Q: What does DFT (r2SCAN) give for 99Ru Mössbauer spectroscopy of Al₁₀Ru₂Ce in Cmcm, orthorhombic?
A: The chemical isomer shift of Ru relative to ruthenium metal is -0.33 mm/s and the Ru quadrupole coupling constant is 0.18 mm/s.

Q: What does r2SCAN+U+rVV10 give for VRb₂Cl₄ in I4/mmm, tetragonal?
A: The magnitude of e²qQ/h at the V site is 1.57 MHz and the highest nuclear quadrupole resonance frequency of vanadium is 0.336 MHz.

Task: estimate the DFT (r2SCAN) result for NiCo₂MgC in P4/mmm, tetragonal.
Answer: volume-normalised absorption cross-section of a small spherical particle in water over 400–700 nm 21 μm²/μm³ and volume-normalised absorption cross-section of a small spherical particle in water over 700–1350 nm 3.8 μm²/μm³

Q: What does r2SCAN+U give for MgCoCm2O6 in P21/c?
A: The mean Bader basin volume V_Bader of Mg is 4.3 Å3, the mean Bader basin volume V_Bader of Co is 6.5 Å3, the average QTAIM atomic volume of Cm is 16.0 Å3 and the mean Bader basin volume V_Bader of O is 11.5 Å3.

Task: estimate the DFT (r2SCAN) result for ZrLi₂Rb₂O₄ in C2/m, monoclinic.
Answer: energy above the convex hull 18 meV/atom, cohesive energy per atom 4.83 eV per atom and calculated density 4.53 g cm⁻³

Task: estimate the HISS result for SnGeS₂Se₂ in P2₁/m, monoclinic.
Answer: theoretical band-gap energy 1.3 eV

Task: estimate the DFT (r2SCAN) result for V₃Mg₄NaO₁₂ in I4̄2d, tetragonal.
Answer: electron density-of-states effective mass 15 m0, effective density of states in the conduction band at 300 K 1.5e+21 per cm³, spacing of the two lowest CBs 0.00 eV, effective hole mass 10 m0, effective hole mass for density of states calculations 12 m0 and hole effective density of states (Nv) at 300 K 1.1e+21 per cm³

Q: What does DFT (r2SCAN) give for CuTa₂P₆O₂₁ in P2₁/c, monoclinic?
A: The energy above the convex hull is 0.0 meV/atom, the cohesive energy per atom is 5.75 eV per atom, the calculated density is 3.99 g cm⁻³ and the formation enthalpy with spin-orbit coupling is -2.421 eV per atom.

Task: estimate the DFT (r2SCAN) result for Cr₄InAgSe₈ in F4̄3m, cubic.
Answer: net magnetization 0.9 μ_B/atom

Task: estimate the DFT (r2SCAN) result for ZnPdRhHf in F4̄3m, cubic.
Answer: formation energy per atom -0.7 eV per atom

Q: What does DFT (r2SCAN) give for AlNi₅Fe₂ in I4/mmm, tetragonal?
A: The elastic tensor component C11 is 253 GPa, the elastic tensor component C12 is 163 GPa, the elastic tensor component C13 is 157 GPa, the elastic tensor component C33 is 276 GPa, the elastic tensor component C44 is 130 GPa and the elastic tensor component C66 is 137 GPa.

Task: estimate the SevenNet-0+D3(BJ) (machine-learned potential) result for TiBaP₂O₈ in P3̄m1, trigonal.
Answer: elastic tensor component C44 40.55 GPa, isotropic Poisson ratio (VRH) 0.268, polycrystalline longitudinal sound velocity 5.917 km/s, speed of sound (shear waves, polycrystal) 3.333 km/s and Debye temperature (elastic) 455.4 K

Task: estimate the DFT (r2SCAN) result for NiPd4Zn in P4/mmm.
Answer: free-carrier plasma frequency 5.44 eV, root-mean-square Fermi velocity 5.36 ×10⁵ m/s, resistivity–mean free path product (ρλ) 10.3 ×10⁻¹⁶ Ω m², ωp,min 4.60 eV, ωp,max 5.81 eV and resistivity × MFP along the best axis 8.87 ×10⁻¹⁶ Ω m²

Q: What does DFT (r2SCAN) give for a randomly substituted solid solution of Ni₁.₅Cu₁.₅Pt in Pm3̄m, cubic?
A: The mean magnitude of ms(Ni) inside atomic spheres is 0.85 μB and the mean magnitude of ms(Pt) inside atomic spheres is 0.20 μB.

Task: estimate the DFT (r2SCAN) result for the NiAs-type SnIr (202̄1) surface.
Answer: work function Φ 4.4 eV

Q: What does DFT (r2SCAN) give for Au₃Pd₄Ti₂ in C2/m, monoclinic?
A: The elastic tensor component C11 is 266 GPa, the elastic tensor component C12 is 162 GPa, the elastic tensor component C13 is 127 GPa, the elastic tensor component C22 is 233 GPa, the elastic tensor component C23 is 161 GPa and the elastic tensor component C33 is 241 GPa.

Q: What does r2SCAN's bands fitted to HSE06's (with spin-orbit coupling) give for quaternary Heusler AlCoFeTi (temperature: 300, bands: hse06, carriers: holes, doping: 19)?
A: The energy gap Eg of the band structure used, at the HSE06+SOC level is 1.43 eV.

Q: What does r2SCAN+rVV10 give for C₁₁H₈IN₃O in P1̄, triclinic?
A: The C 2p electron count per atom (filled states) is 2.6, the occupied C 2p band center relative to the valence band maximum is -5.28 eV, the H 1s electron count per atom (filled states) is 0.6, the occupied H 1s band center relative to the valence band maximum is -6.41 eV, the O 2p electron count per atom (filled states) is 4.6 and the occupied O 2p band center relative to the valence band maximum is -3.52 eV.

Task: estimate the r2SCAN+rVV10 result for Pm-3m SrMg(110) on P63/mmc Nb4AlC3(0001).
Answer: separation work 2.13 J/m², minimum distance across the interface d_min 2.91 angstrom and Φ(SrMg) − Φ(Nb₄AlC₃) -1.64 eV

Q: What does DFT (r2SCAN) give for Al₆TiSc in P4/mmm, tetragonal?
A: The Vzz at the Sc nucleus is 0.97 ×10²¹ V/m², the electric field gradient asymmetry η at the scandium nucleus is 0.00, the magnitude of e²qQ/h at the Sc site is 5.14 MHz, the highest nuclear quadrupole resonance frequency of scandium is 1.10 MHz, the Vzz at the Ti nucleus is -0.84 ×10²¹ V/m² and the electric field gradient asymmetry η at the titanium nucleus is 0.00.

Task: estimate the DFT (r2SCAN) result for the Cs₃YbS₃O₁₂ (010) surface in Cc, monoclinic (CsO-terminated, with Cs beneath).
Answer: E_surf 0.2 J/m²

Task: estimate the DFT (r2SCAN) result for Ra2HgF6 in Immm.
Answer: electron density-of-states effective mass 0.67 m0, effective density of states in the conduction band at 300 K 1.4e+19 per cm³, spacing of the two lowest CBs 3.94 eV, effective hole mass 5.9 m0, effective hole mass for density of states calculations 11 m0 and hole effective density of states (Nv) at 300 K 9e+20 per cm³

Q: What does DFT (r2SCAN) give for Pd₅ZrSb in P4/mmm, tetragonal?
A: The free-carrier plasma frequency is 2.46 eV, the root-mean-square Fermi velocity is 3.74 ×10⁵ m/s, the resistivity–mean free path product (ρλ) is 33.5 ×10⁻¹⁶ Ω m², the ωp,min is 2.06 eV, the ωp,max is 2.63 eV and the resistivity × MFP along the best axis is 27.2 ×10⁻¹⁶ Ω m².

Task: estimate the DFT (PBEsol) result for Al₄GaAs₄Sb in Imm2, orthorhombic (with the lattice vectors of InAl₄As₄Sb).
Answer: theoretical Eg (direct) 0.820 eV

Q: What does DFT (r2SCAN) give for the Cl(F) defect (site 1 of 3) in YCs₃F₆ in P1̄, triclinic (1/18 substitution)?
A: The theoretical widest gap in the density of states around EF is 6.472 eV and the theoretical energy of the lowest unoccupied state relative to the highest occupied state is 6.472 eV.

Q: What does DFT (PBEsol) give for ZrAg₃Se₄ in Amm2, orthorhombic?
A: The average DOS within approximately ±0.4 eV of the Fermi level is 0.377 states/eV per atom and the ΔE vs. Fmm2 order is 12.83 meV/atom.

Task: estimate the r2SCAN+rVV10 result for ZnNiY₂Si₂ in Pmm2, orthorhombic.
Answer: formation energy per atom -0.8 eV per atom

Q: What does GFN1-xTB (tight binding) give for Ga₄InP₃As₂ in I4̄m2, tetragonal?
A: The cell volume per atom is 24 Å3/atom.

Task: estimate the DFT (r2SCAN) result for HfPdPtAl in F-43m.
Answer: theoretical band-gap energy 0.0 eV

Task: estimate the r2SCAN+rVV10 with HSE06 band edges result for the V(Pb) defect in Ti₃Pb₂O₈ in C2/m, monoclinic (growth conditions giving the lowest defect formation energy) (remark: further charges may be stable).
Answer: formation energy (charge +2, Fermi level at VBM) 2.38 eV, formation energy (charge 0, Fermi level at VBM) 2.96 eV and formation energy (charge -2, Fermi level at VBM) 3.33 eV

Task: estimate the DFT (r2SCAN) result for GaIr₂Mn₂Ti₂Ge in P4̄m2, tetragonal.
Answer: net magnetization 0.0 μ_B/atom

Q: What does optB88-vdW give for TiHfSi in I4/mmm, tetragonal?
A: The average DOS within approximately ±0.2 eV of the Fermi level is 0.911 states/eV per atom.